{"formula": "calcite-type gallium borate", "xc": "r²SCAN", "atomization energy per atom [eV atom⁻¹]": 5.82}
{"formula": "MnFeB2", "sg": "Amm2", "case": "+3% biaxial strain in the (001) plane", "xc": "GGA-PBEsol", "softest optical mode frequency at q = 0 (negative if unstable) [1/cm]": 236.8}
{"formula": "Sc3FeRh2", "sg": "P4/mmm, tetragonal", "xc": "HSE", "remark": "doubtful", "softest optical mode frequency at q = 0 (negative if unstable) [1/cm]": 66.33}
{"formula": "Y3Ru2Zn", "sg": "P4/mmm, tetragonal", "xc": "r²SCAN", "second-order elastic constant C11 [GPa]": 170, "second-order elastic constant C12 [GPa]": 58.9, "second-order elastic constant C13 [GPa]": 58.7, "second-order elastic constant C33 [GPa]": 129, "second-order elastic constant C44 [GPa]": 38.4, "second-order elastic constant C66 [GPa]": 35.0}